Formula & Symmetry & Functional & Result \\
\hline
Hf2ZrPt & P4/mmm & DFT (LDA) & mean atomic volume 19 Å^3/atom \\
AsBaO₆V & P2₁/c & DFT-r2SCAN & gravimetric heat capacity at constant volume (298 K) 0.459 J/g·K \\
strontium hydroxide bromide & C2/m & DFT-r2SCAN & u_rms(H) along a at 298 K 0.147 Å; rms vibrational amplitude of H in the b direction at 298 K 0.244 Å; u_rms of H along c at 298 K 0.244 Å; u_rms(Br) along a at 298 K 0.129 Å; rms vibrational amplitude of Br in the b direction at 298 K 0.154 Å; u_rms of Br along c at 298 K 0.143 Å \\
GeHfO₇SiSn & P1 & r²SCAN+D3(BJ)-ATM & mh* (harmonic average over directions) 2.033 m₀; highest zone-center phonon frequency of the computed cell 958.0 cm-1 \\
LaRhSn₂ & Cmcm & DFT-r2SCAN & single-crystal elastic constant C44 39.1 GPa; single-crystal elastic constant C55 38.9 GPa; single-crystal elastic constant C66 12.8 GPa \\
C10H12N6O2 & P21/c & r²SCAN+rVV10 & formation energy relative to the convex hull 233 meV per atom; atomization energy per atom 4.79 eV/atom; ρ 1.55 g/cm3 \\
Co₃FeSi₈ & Pm3̄m & DFT-r2SCAN & calculated band gap 0.0 eV \\
KOCN & Ima2 & DFT-r2SCAN & ρ 2.11 g/cm3; energy above the lowest-energy combination of other phases 53 meV per atom; atomization energy per atom 5.11 eV/atom \\